[HSE] Ga7RhTi8O28 in #1: net moment per formula unit = 0.00 μB
[r²SCAN] Na2TiSi4O11 in #79: net moment per formula unit = 0.00 μB